First-principles data

r2SCAN+U predicts that Ba₄Mn₃O₁₀ (Cmce, orthorhombic) (600 K) has a phonon frequency below which 50% of the heat is carried for a grain size of 100 nm of 62 cm-1 and a phonon frequency below which 90% of the heat is carried for a grain size of 100 nm of 372 cm-1.
DFT-r2SCAN predicts that CdBeSe2 (Cm) (at 300 K) has a phonon frequency below which 50% of the heat is carried for a grain size of 100 nm of 51 cm-1 and a phonon frequency below which 90% of the heat is carried for a grain size of 100 nm of 139 cm-1.
DFT-r2SCAN predicts that Al₂MoO₆ (P4₂/mnm, tetragonal) (600 K) has a phonon frequency below which 50% of the heat is carried for a grain size of 100 nm of 130 cm-1 and a phonon frequency below which 90% of the heat is carried for a grain size of 100 nm of 356 cm-1.
r2SCAN+rVV10 predicts that NaAlTe2 (I4/mcm) (at 300 K) has a phonon frequency below which 50% of the heat is carried for a grain size of 100 nm of 63 cm-1 and a phonon frequency below which 90% of the heat is carried for a grain size of 100 nm of 327 cm-1.
r2SCAN+U predicts that hexagonal CsNiF3 (P63/mmc) (at 300 K) has a phonon frequency below which 50% of the heat is carried for a grain size of 100 nm of 143 cm-1 and a phonon frequency below which 90% of the heat is carried for a grain size of 100 nm of 269 cm-1.
r2SCAN+rVV10 predicts that Ba3TeSe2 (P-3m1) (at 600 K) has a phonon frequency below which 50% of the heat is carried for a grain size of 100 nm of 54 cm-1 and a phonon frequency below which 90% of the heat is carried for a grain size of 100 nm of 89 cm-1.
r2SCAN+U gives Mg₂NiO₃ (C2/m, monoclinic) (600 K) a phonon frequency below which 50% of the heat is carried for a grain size of 100 nm of 149 cm-1 and a phonon frequency below which 90% of the heat is carried for a grain size of 100 nm of 390 cm-1.
r2SCAN+rVV10 predicts that AsS₂ (C2, monoclinic) (300 K) has a phonon frequency below which 50% of the heat is carried for a grain size of 100 nm of 47 cm-1 and a phonon frequency below which 90% of the heat is carried for a grain size of 100 nm of 146 cm-1.
DFT-r2SCAN predicts that LiNdP₄N₈ (Pnma, orthorhombic) (600 K) has a phonon frequency below which 50% of the heat is carried for a grain size of 100 nm of 86 cm-1 and a phonon frequency below which 90% of the heat is carried for a grain size of 100 nm of 478 cm-1.
DFT-r2SCAN predicts that Cu₂ZnSnSe₂S₂ (Fmm2, orthorhombic) (300 K) has a phonon frequency below which 50% of the heat is carried for a grain size of 100 nm of 49 cm-1 and a phonon frequency below which 90% of the heat is carried for a grain size of 100 nm of 94 cm-1.
r2SCAN+U gives Ni₂TiO₄ (Fd-3m, cubic) (300 K) a phonon frequency below which 50% of the heat is carried for a grain size of 100 nm of 116 cm-1 and a phonon frequency below which 90% of the heat is carried for a grain size of 100 nm of 254 cm-1.
DFT-r2SCAN predicts that zircon-type SmVO₄ (300 K) has a phonon frequency below which 50% of the heat is carried for a grain size of 100 nm of 73 cm-1 and a phonon frequency below which 90% of the heat is carried for a grain size of 100 nm of 259 cm-1.
DFT-r2SCAN gives Zn₃(AsO₄)₂·4H₂O (P-1, triclinic) (300 K) a phonon frequency below which 50% of the heat is carried for a grain size of 100 nm of 55 cm-1 and a phonon frequency below which 90% of the heat is carried for a grain size of 100 nm of 139 cm-1.
r2SCAN+U predicts that Ni₂Sc₂O₇ (Fd-3m, cubic) (300 K) has a phonon frequency below which 50% of the heat is carried for a grain size of 100 nm of 125 cm-1 and a phonon frequency below which 90% of the heat is carried for a grain size of 100 nm of 383 cm-1.
r2SCAN+rVV10 predicts that AgCuGa₂Te₂Se₂ (C2, monoclinic) (300 K) has a phonon frequency below which 50% of the heat is carried for a grain size of 100 nm of 37 cm-1 and a phonon frequency below which 90% of the heat is carried for a grain size of 100 nm of 94 cm-1.